DFT results

## Mg4P6N12Se in I-43m
r²SCAN results
Pugh's ductility index (B/G): 1.99
longitudinal acoustic velocity: 9.15 km s⁻¹
shear-wave speed cs: 5.02 km s⁻¹
Debye sound velocity vD: 5.60 km s⁻¹
Debye temperature: 716 K
minimal lattice thermal conductivity (k_min): 2.0 W m⁻¹ K⁻¹

## InPF6 in R-3
HSE results
computed Eg^dir: 6.062 eV
hole effective mass mh* harmonically averaged over directions: 3.709 m_e

## Ca2Cl6KNa in R3
r2SCAN+rVV10 results
computed band gap Eg: 6.13 eV

## LaAu2Ge in P63/mmc
r²SCAN results
interband contribution to ε2 at 3 eV: 12
interband contribution to ε2 at 5 eV: 6.2

## FeNi4 in Immm
r²SCAN results
bandwidth of hyperbolic dispersion: 0.00 eV
avg. Im ε_inter for λ from 800 to 2500 nm: 36

## S3Se3SiSn2 in P3m1, on the lattice of Sn2GeS3Se3
DD-r2SCANH results
computed band gap Eg: 1.49 eV

## C3N4Zr8 in C2/m, C_N⁰ defect (site 2 of 3), 30-atom cell, from the pure elements
r²SCAN results
formation enthalpy: 1.47 eV

## Al2CaGa2Sc in P-3m1
r²SCAN results
absorption cross section per particle volume (C_abs/V) for a small sphere immersed in water, 400 to 700 nm: 16 μm²/μm³
absorption cross section per particle volume (C_abs/V) for a small sphere immersed in water, 700 to 1350 nm: 5.5 μm²/μm³